DFT results

r²SCAN predicts that MnFe8 in No. 139 has a magnetization M of 1.88 μB/atom.
r²SCAN gives TmNi4In in F-43m an ε_2^inter(0.5 eV) of 121, an ε_2^inter(0.75 eV) of 57, an ε_2^inter(1 eV) of 53, an ε_2^inter(1.25 eV) of 37, an ε_2^inter(1.5 eV) of 29 and an ε_2^inter(2 eV) of 11.
MS-PBEl predicts that a (11-20) slab of Co3AgCu3 in No. 160 (6.4 Å film) (remark: doubtful: it includes the strain energy of another functional's geometry) has a surface energy of 1.63 J/m2.
r²SCAN predicts that CsTcF6 in No. 166 has a magnitude of e²qQ/h at the Tc site of 60.3 MHz, a Tc NQR frequency ν_NQR (highest line) of 9.99 MHz, a V_zz at the F nucleus of 9.81 ×10²¹ V/m² and an EFG asymmetry parameter η at the F site of 0.60.
r2SCAN+rVV10 predicts that KNF5 in No. 12 has a formation enthalpy of -1.20 eV per atom.
MS-B86bl gives HfNi2Si2 in No. 139 (+1% uniaxial strain along [001]) a mean atomic volume of 13.4 Å³/atom.
r2SCAN+rVV10 predicts that TiSn2PtS8 in No. 8 (at 2 GPa) has an a of 22.72 Å, a length of lattice vector b of 3.557 Å, a length of lattice vector c of 6.199 Å, a ρ of 5.070 g/cc, an average nearest-neighbour interatomic distance of 2.440 Å and a minimum first-shell coordination distance d_min of Pt of 2.389 Å.
r²SCAN predicts that La3MnN5 in No. 140 has a B_0 of 137 GPa.
AM05 predicts that Rb2PbHfSe4 in No. 1 (remark: doubtful: it includes the strain energy of another functional's geometry) has a ΔE relative to the P2/m configuration of -7.813 meV/atom.
r2SCAN+rVV10 gives Y3Cu2Ga in Cmcm a magnetization M of 0.00 μB/atom.
r2SCAN + spin-orbit coupling gives Co3Ni in No. 194 a m_L(Co) with spins along the c direction of 0.068 μ_B, a m_L(Ni) with spins along the c direction of 0.033 μ_B, a Co orbital moment for magnetization along the a axis of 0.067 μ_B and a Ni orbital moment for magnetization along the a axis of 0.032 μ_B.
HSE06 + spin-orbit coupling gives MgSnAsP in No. 24 a thermoelectric power of the undoped crystal at 900 K of -566 uV/K.
r²SCAN predicts that BaLa2(Te3O8)(TeO3)2 in No. 15 has a C46 of 7.3 GPa.
r2SCAN+rVV10 gives C34H30N4O12 in No. 2 a conduction-band effective mass of 8.60 m_0.
r²SCAN gives Nb2V4C3S3 in No. 15 an electronic density of states at the Fermi level N(E_F) of 0.46 per eV per atom.
r2SCAN with HSE06 band edges gives a missing nitrogen atom in sinoite (disilicon dinitride oxide) (remark: further charges may be stable) a free-to-bound emission linewidth at 300 K (electron capture in charge state +1) of 0.81 eV.
r²SCAN gives a dilute Ga solute in Hf3Cu4Si2 in P-62m (remark: it replaces Si; with a chemical potential of -1.57 eV for the replaced atom) an enthalpy of solution from the pure element of -0.94 eV.
r²SCAN gives a (1 0 1) slab of YThCrCoSi4 in No. 59 a surface energy of 1.72 J/m2.
r2SCAN+rVV10 gives NiAu2(NH3)2(CN)4 in C2/c a V_zz at the Ni nucleus of -4.87 ×10²¹ V/m², an EFG asymmetry parameter η at the Ni site of 0.19, a magnitude of e²qQ/h at the Ni site of 19.1 MHz and a Ni NQR frequency ν_NQR (highest line) of 9.59 MHz.
r²SCAN predicts that Ag2GeAsSe4 in No. 1 has a free-carrier plasma energy without interband screening of 2.38 eV, an unscreened plasma energy (minimum over polarisation directions) of 1.91 eV, a lowest plasmon excitation energy of 16.85 eV, a solar absorptance of an opaque sample of 60 %, a T_vis of a 10 nm film of 28 % and a width of the photon-energy range with hyperbolic dispersion of 0.00 eV.
PET-MAD-S 1.6 (machine-learned potential) predicts that GaAl2As3 in No. 157 has a formation enthalpy of -0.55 eV per atom.
PET-OMat-S (machine-learned potential) predicts that the (100) surface of NbFeNi2 in I4/mmm (3.6 Å film) has a surface energy of 2.34 J/m2.
r2SCAN+DMFT at 600 K with a fixed double counting, paramagnetic, with an assumed rate for phonons gives G-phase Zr6Co16Ge7 (remark: with mostly assumed scattering) an electrical resistivity at 600 K from dynamical mean-field theory of 166 μΩ·cm and a S(600 K) from paramagnetic DMFT of 11 uV/K.
PET-OMat-S (machine-learned potential) gives Ba2ZnGe in R3m (remark: without LO-TO splitting) a highest optical phonon frequency at Γ of 187 cm^-1.